Calculated properties

r2SCAN+U gives Ca₂TiMoO₆ [P2₁/c] a field gradient Vzz (Ca) of -2.00 ×10²¹ V/m², a field gradient's asymmetry (Ca) of 0.23, a quadrupole coupling size (Ca) of 1.97 MHz, a highest NQR line (Ca) of 0.420 MHz, a field gradient Vzz (Ti) of -3.14 ×10²¹ V/m² and a field gradient's asymmetry (Ti) of 0.41.
r2SCAN gives MoNi₂Pd [P4/mmm] a field gradient Vzz (Mo) of 2.14 ×10²¹ V/m², a field gradient's asymmetry (Mo) of 0.00, a quadrupole coupling size (Mo) of 1.14 MHz, a highest NQR line (Mo) of 0.341 MHz, a field gradient Vzz (Ni) of 0.41 ×10²¹ V/m² and a field gradient's asymmetry (Ni) of 0.00.
r2SCAN predicts that Rb2SrCeO4 [P2/m] has a field gradient Vzz (Sr) of 10.1 ×10²¹ V/m², a field gradient's asymmetry (Sr) of 0.60, a quadrupole coupling size (Sr) of 74.8 MHz, a highest NQR line (Sr) of 12.1 MHz, a field gradient Vzz (Ce) of 22.3 ×10²¹ V/m² and a field gradient's asymmetry (Ce) of 0.29.
r2SCAN predicts that CaPdZn₂Ga [Imm2] has a field gradient Vzz (Ca) of 0.31 ×10²¹ V/m², a field gradient's asymmetry (Ca) of 0.55, a quadrupole coupling size (Ca) of 0.308 MHz, a highest NQR line (Ca) of 0.064 MHz, a field gradient Vzz (Pd) of 3.54 ×10²¹ V/m² and a field gradient's asymmetry (Pd) of 0.20.
r2SCAN gives Cs₃RbAg₂F₉ [P3̄m1] a field gradient Vzz (Rb) of -4.63 ×10²¹ V/m², a field gradient's asymmetry (Rb) of 0.29, a quadrupole coupling size (Rb) of 14.9 MHz, a highest NQR line (Rb) of 7.58 MHz, a field gradient Vzz (Ag) of -11.3 ×10²¹ V/m² and a field gradient's asymmetry (Ag) of 0.09.
r2SCAN gives Ti2MnNiPt2Al2 [P-4m2] a field gradient Vzz (Ti) of -0.72 ×10²¹ V/m², a field gradient's asymmetry (Ti) of 0.97, a quadrupole coupling size (Ti) of 4.29 MHz, a highest NQR line (Ti) of 0.826 MHz, a field gradient Vzz (Mn) of 0.00 ×10²¹ V/m² and a field gradient Vzz (Ni) of -0.07 ×10²¹ V/m².
r2SCAN gives HfCu₂Al₅ [I4/mmm] a field gradient Vzz (Hf) of -1.35 ×10²¹ V/m², a field gradient's asymmetry (Hf) of 0.00, a quadrupole coupling size (Hf) of 110 MHz, a highest NQR line (Hf) of 23.6 MHz, a field gradient Vzz (Cu) of 0.95 ×10²¹ V/m² and a field gradient's asymmetry (Cu) of 0.00.
r2SCAN+U gives MnB₂S₄O₁₆ [P2₁/c] a field gradient Vzz (Mn) of 3.78 ×10²¹ V/m², a field gradient's asymmetry (Mn) of 0.49, a quadrupole coupling size (Mn) of 30.2 MHz, a highest NQR line (Mn) of 8.68 MHz, a field gradient Vzz (B) of 0.37 ×10²¹ V/m² and a field gradient's asymmetry (B) of 0.44.
r2SCAN predicts that Ca2Pd4Sn3Sb [P-4m2] has a field gradient Vzz (Ca) of 0.47 ×10²¹ V/m², a field gradient's asymmetry (Ca) of 0.82, a quadrupole coupling size (Ca) of 0.463 MHz, a highest NQR line (Ca) of 0.092 MHz, a field gradient Vzz (Sb) of -15.5 ×10²¹ V/m² and a field gradient's asymmetry (Sb) of 0.00.
r2SCAN predicts that CuMnGeS4 [Imma] has a field gradient Vzz (Cu) of 0.26 ×10²¹ V/m², a field gradient's asymmetry (Cu) of 0.28, a quadrupole coupling size (Cu) of 1.37 MHz, a highest NQR line (Cu) of 0.693 MHz, a field gradient Vzz (Mn) of 0.39 ×10²¹ V/m² and a field gradient's asymmetry (Mn) of 0.04.
r2SCAN predicts that IrGe₂ [I4/mcm] has a field gradient Vzz (Ge) of 5.40 ×10²¹ V/m², a quadrupole coupling size (Ge) of 25.6 MHz and a highest NQR line (Ge) of 4.26 MHz.
r2SCAN+rVV10 predicts that CdThBr₆ [R3̄] has a field gradient Vzz (Br) of 17.5 ×10²¹ V/m², a field gradient's asymmetry (Br) of 0.39, a quadrupole coupling size (Br) of 130 MHz and a highest NQR line (Br) of 66.8 MHz.
r2SCAN gives MnFeZnN [R3m] a field gradient Vzz (Zn) of -5.49 ×10²¹ V/m², a field gradient's asymmetry (Zn) of 0.09, a quadrupole coupling size (Zn) of 16.2 MHz, a highest NQR line (Zn) of 4.85 MHz, a field gradient Vzz (N) of 0.71 ×10²¹ V/m² and a field gradient's asymmetry (N) of 0.10.
r2SCAN gives PdCu₇Zn₄ [P1̄] a field gradient Vzz (Pd) of 2.43 ×10²¹ V/m², a field gradient's asymmetry (Pd) of 0.56, a quadrupole coupling size (Pd) of 38.8 MHz and a highest NQR line (Pd) of 11.0 MHz.
r2SCAN+U predicts that Mg₃Ni₃PdO₈ [R3̄m] has a field gradient Vzz (Mg) of 0.32 ×10²¹ V/m², a field gradient's asymmetry (Mg) of 0.86, a quadrupole coupling size (Mg) of 1.54 MHz, a highest NQR line (Mg) of 0.415 MHz, a field gradient Vzz (Ni) of 0.61 ×10²¹ V/m² and a field gradient's asymmetry (Ni) of 0.15.
r2SCAN predicts that Ca₂FeAlPO₃ [P4/nmm] has a field gradient Vzz (Fe) of 1.16 ×10²¹ V/m², a field gradient's asymmetry (Fe) of 0.53 and a field gradient's asymmetry (Al) of 0.07.
r2SCAN+rVV10 gives ordered Hg₀.₅Cd₀.₅At₂ [P4̄m2] a field gradient Vzz (Cd) of -1.62 ×10²¹ V/m² and a field gradient's asymmetry (Cd) of 0.00.
r2SCAN+rVV10 gives C₄H₁₂N₂O₁₃Si₆ [C2/c] a field gradient Vzz (N) of -4.19 ×10²¹ V/m², a field gradient's asymmetry (N) of 0.69, a quadrupole coupling size (N) of 2.07 MHz and a highest NQR line (N) of 1.91 MHz.
r2SCAN gives YSc(BO₃)₂ [R3̄] a field gradient Vzz (Y) of -5.02 ×10²¹ V/m², a field gradient's asymmetry (Y) of 0.00, a field gradient Vzz (Sc) of -1.64 ×10²¹ V/m², a field gradient's asymmetry (Sc) of 0.00, a quadrupole coupling size (Sc) of 8.72 MHz and a highest NQR line (Sc) of 1.87 MHz.
r2SCAN predicts that LuCu₆O₈I [Fm3̄m] has a field gradient Vzz (O) of -11.0 ×10²¹ V/m², a field gradient's asymmetry (O) of 0.00, a quadrupole coupling size (O) of 6.81 MHz and a highest NQR line (O) of 2.04 MHz.
r2SCAN gives CaAg₅Zn₇ [Imm2] a field gradient Vzz (Ca) of -0.55 ×10²¹ V/m², a field gradient's asymmetry (Ca) of 0.10, a quadrupole coupling size (Ca) of 0.541 MHz and a highest NQR line (Ca) of 0.116 MHz.
r2SCAN+U gives CoMnAlO4 [P4122] a field gradient Vzz (Co) of -1.62 ×10²¹ V/m², a field gradient's asymmetry (Co) of 0.56, a quadrupole coupling size (Co) of 16.5 MHz, a highest NQR line (Co) of 3.42 MHz, a field gradient Vzz (Mn) of 0.30 ×10²¹ V/m² and a field gradient's asymmetry (Mn) of 0.55.
r2SCAN+U gives NiGa₂MoO₆ [C2/c] a field gradient Vzz (Ni) of 0.58 ×10²¹ V/m², a field gradient's asymmetry (Ni) of 0.81, a quadrupole coupling size (Ni) of 2.26 MHz, a highest NQR line (Ni) of 1.25 MHz, a field gradient Vzz (Ga) of -4.32 ×10²¹ V/m² and a field gradient's asymmetry (Ga) of 0.35.
r2SCAN gives Ag₂HgGeF₈ [P2/m] a field gradient Vzz (Ag) of 1.14 ×10²¹ V/m², a field gradient's asymmetry (Ag) of 0.64, a field gradient Vzz (Ge) of -1.44 ×10²¹ V/m², a field gradient's asymmetry (Ge) of 0.88, a quadrupole coupling size (Ge) of 6.84 MHz and a highest NQR line (Ge) of 1.06 MHz.